DFT results

We ran PET-MAD-S 1.6 (machine-learned potential) on AgAu3Se2 (R-3m) and found that its unit-cell volume (hexagonal axes) is 375.4 Å³ and its number of atoms in the cell is 18.